DFT results

formula	space group	theory	plasma frequency [eV]	v$_F$,rms [×10⁵ m/s]	product of electrical resistivity ρ and carrier mean free path λ [×10⁻¹⁶ Ω m²]	minimum plasma frequency [eV]	max. plasma freq. [eV]	product of resistivity and electron mean free path along the most favourable axis [×10⁻¹⁶ Ω m²]
BaSrInSn	Amm2, #38	DFT (r2SCAN)	1.86	3.44	50.9	0.61	2.87	22.8